We ran HSE on Au$_2$PbGa$_2$ (space group P6$_3$/mmc) and found that its calculated energy band gap is 0.00 eV.
We ran HSE06 with spin–orbit coupling on the Ga$_{0.875}$In$_{0.125}$As/Ga$_{0.25}$Al$_{0.75}$As heterojunction, coherently strained to (001)-oriented GaAs and found that its conduction band offset E$_c$(second layer) − E$_c$(first layer) is 0.386 eV, its valence band offset E$_v$(first layer) − E$_v$(second layer) is 0.485 eV, its calculated E$_g$(first layer) is 1.09 eV and its calculated E$_g$(second layer) is 1.96 eV.
When BiIn$_2$Te$_4$ (space group P4/nnc) is calculated with r2SCAN with spin–orbit coupling (remark: The undoped crystal's own electrons and holes change the coefficient by 10 μV/K or more up to 10¹⁸ per cm³ at 900 K, and the second set's often at heavier doping and lower temperature too. Those values hang on the gap, and on giving electrons and holes the same relaxation time. r2SCAN usually makes a gap too narrow. HSE06 gives these bands a gap of 1.17 eV), the intrinsic thermopower at 600 K with a scattering rate proportional to the density of states is 798 μV K⁻¹ and the intrinsic thermopower at 900 K with a scattering rate proportional to the density of states is 515 μV K⁻¹.
We ran r2SCAN+rVV10 on AgBr5 (space group P21/m) and found that its mean Bader basin volume V$_{Bader}$ of Ag is 22.2 Å³ and its mean Bader basin volume V$_{Bader}$ of Br is 33.8 Å³.